Simulation summary

compound  symmetry  method  E above hull [meV/atom]  energy of cohesion [eV atom⁻¹]  density of states at the Fermi energy [per eV per atom]  Sommerfeld constant without mass enhancement [mJ/(mol K²)]  density ρ [g/cc]  ΔHf (incl. SOC) [eV atom⁻¹]
Ru4InSn6  I-42m  r2SCAN  66  4.39  0.56  14.4  8.91  -0.096